According to r²SCAN+D3(BJ), HfI6K2 (R-3) has a hole eff. mass (directional harmonic avg.) of 0.601 m_0.